Computed values

## rhombohedral In₂MgS₂Se₂ [#166], free holes
HSE06+SOC results
thermoelectric power (TEP) at room temperature with doping of 1e+18 per cubic centimetre: 675 μV/K
thermoelectric power (TEP) at room temperature with doping of 1e+19 per cubic centimetre: 478 μV/K
thermoelectric power (TEP) at room temperature with doping of 1e+20 per cubic centimetre: 289 μV/K
thermoelectric power (TEP) at room temperature with doping of 1e+21 per cubic centimetre: 115 μV/K